Simulation summary

Na3Ag2AuC6 (sodium silver gold carbide) (space group C2/m) | r2SCAN+SOC | unit cell volume (Z = 2) 436.9 Å³
BiAs (space group R3m) | vdW-DF-C09 | unit cell volume (hexagonal axes, 6 atoms) 168.8 Å³
Hf2Co intermetallic (space group I4/mcm) | SevenNet-0 (machine-learned potential) | volume of the conventional unit cell (Z = 4) 214.5 Å³
Ta2W2Ir intermetallic (space group I4/mmm) | r2SCAN | unit cell volume 163.9 Å³ | number of formula units Z 2